## beta-GaO(OH) (Pmn21, orthorhombic)
r²SCAN results
cell volume V (8 atoms): 63.04 Å³

## VPdTe2S2 (P2/m, monoclinic)
PET-OMat-S (machine-learned potential) results
cell volume V (6 atoms): 135.0 Å³

## Sr3Nb2CS4 (Cmcm, orthorhombic)
r²SCAN results
cell volume V (Z = 16): 3723 Å³
volume per atom: 23.27 Å³

## MgB4 (Pnma, orthorhombic)
r²SCAN results
cell volume V (20 atoms): 177.2 Å³
volume per atom: 8.860 Å³

## CdZnO2 (P3m1, trigonal)
PBE results
cell volume V: 58.54 Å³
number of formula units Z: 1
volume per atom: 14.63 Å³

## AuCuSn2 (P-3m1, trigonal)
revPBE+D3(BJ) results
cell volume V (Z = 1): 81.36 Å³

## BaRuIrAs2 (I-4m2)
PBEsol results
cell volume V: 208.7 Å³
number of formula units Z: 2

## Sr2Pt8P (Amm2, orthorhombic)
r²SCAN results
cell volume V: 409.6 Å³
number of atoms in the cell: 22

## Y6Cu2S (P21/c)
r²SCAN results
cell volume V: 470.5 Å³
number of formula units Z: 2
volume per atom: 26.14 Å³

## AlWCAs (P3m1, trigonal)
PBEsol results
cell volume V: 63.45 Å³
number of formula units Z: 1

## cubic SrTiO3 (Pm-3m)
PBEsol results
cell volume V: 58.79 Å³
number of atoms in the cell: 5
volume per atom: 11.76 Å³

## Ga2Sc3N5 (C2/m, monoclinic)
r²SCAN results
cell volume V: 214.9 Å³
number of formula units Z: 2